1. K2NiF4-type dicalcium silicate, (110) facet, terminated by half a layer of O over Ca2SiO2, from the bulk band edges: DFT-r2SCAN surface electron affinity 1.37 eV
2. ordered SiSe0.5S1.5 (Cm, monoclinic), (20-1) facet, terminated by S over S and 2 Si, from the bulk band edges: r²SCAN+rVV10 surface electron affinity 3.57 eV
3. Al2CS (I-42d, tetragonal), (110) facet, 7.1 Å thin film: DFT-r2SCAN surface electron affinity 3.45 eV
4. LiGaAs2O7 (C2, monoclinic), (001) facet, terminated by half a layer of LiGa over O, from the bulk band edges: DFT-r2SCAN surface electron affinity 5.04 eV
5. CuNbO3 (C2/m), (001) surface, ending in half a plane of Cu over O, from the bulk band edges: DFT-HSE06 surface electron affinity 4.23 eV
6. SrCu2O3 (Cmmm, orthorhombic), (001) facet, terminated by half a layer of Sr over Cu2O3, from the bulk band edges: DFT-HSE06 surface electron affinity -0.40 eV
7. Mg6HfS8 (Fm-3m, cubic), (100) facet, terminated by Mg4S4 over Mg2HfS4, from the bulk band edges: DFT-HSE06 surface electron affinity 2.71 eV
8. Pb2Ti3O8 (C2/m, monoclinic), (110) facet, 10.6 Å thin film: r²SCAN+rVV10 surface electron affinity 3.00 eV
9. BaP2 (P21/c, monoclinic), (10-1) facet, terminated by half a layer of Ba over Ba and P, from the bulk band edges: DFT-HSE06 surface electron affinity 2.45 eV
10. Th2S2SeH2, cerium-on-thorium substitution (CeTh) in a sheet, dopant: Ce, 12.5%: HISS (remark: doubtful) electron affinity 5.64 eV
11. C22H34Co2N2O20 (P-1, triclinic), (10-1) facet, terminated by CoO2 over H, from the bulk band edges: DFT-HSE06 surface electron affinity 2.95 eV
12. MgCd2Se2S (Cmc21, orthorhombic), (110) facet, terminated by CdSe over CdSe, from the bulk band edges: r²SCAN+rVV10 surface electron affinity 4.40 eV
13. Sr3ZnNb2O9 (strontium zinc niobate) (P-3m1, trigonal), (10-11) facet, terminated by half a layer of ZnO2 over SrO, from the bulk band edges: DFT-r2SCAN surface electron affinity 2.58 eV
14. SrB4O7 (Pmn21), (010) surface, ending in 2 O over 2 B and SrO, from the bulk band edges: DFT-HSE06 surface electron affinity -1.36 eV
15. Sc2GeS4 (Pnma), (102) surface, ending in Ge over 2 S, from the bulk band edges: DFT-r2SCAN surface electron affinity 4.63 eV
16. PdSe6I2 (P-1, triclinic), two-dimensional structure, layer count 4: HSE03 surface electron affinity 4.52 eV